{"formula": "Ti4N3Cl2", "sg": "P-3m1", "case": "spin-orbit: if heavy", "xc": "r2SCAN with the coupling to phonons", "Sommerfeld coefficient γ in r2SCAN, with any correction for spin-orbit coupling [mJ/(mol K²)]": 12.96}
{"formula": "Ti3NbN4", "sg": "R-3m", "xc": "r2SCAN with the coupling to phonons", "Sommerfeld coefficient γ in r2SCAN, with any correction for spin-orbit coupling [mJ/(mol K²)]": 9.37}
{"formula": "beta-V2N", "sg": "P-31m", "xc": "r2SCAN with the coupling to phonons", "Sommerfeld coefficient γ in r2SCAN, with any correction for spin-orbit coupling [mJ/(mol K²)]": 5.45}